Computed values

r2SCAN meta-GGA run on Pt2ZrAl (P63/mmc), no spin finished: cell volume per atom = 17 Å³/atom
HSE06 hybrid DFT run on GaGeMoO6 (No. 102) finished: computed energy gap = 2.4 eV
r2SCAN+U run on NaCuPdF6 (No. 102) finished: computed minimum vertical gap between the valence and conduction bands = 0.53 eV
rSCAN run on PbCa2NP (No. 123) (remark: doubtful: it includes the strain energy of another functional's geometry) finished: ΔE_f = -0.6 eV per atom
r2SCAN meta-GGA run on Sc4Ir2Cu (No. 166), (01-12) surface plane, terminated by Cu over 2 Sc finished: WF = 3.4 eV
r2SCAN with HSE06 band edges run on interface between TaZr and a-HfO2 (remark: a learned potential made the glass; doubtful) finished: hole injection barrier = 4.31 eV
HSE06 hybrid DFT run on TlMgAlCl6 (P312) finished: computed energy gap = 5.6 eV
HSE06 hybrid DFT run on CaSn3S4 (No. 6) finished: computed energy gap = 0.8 eV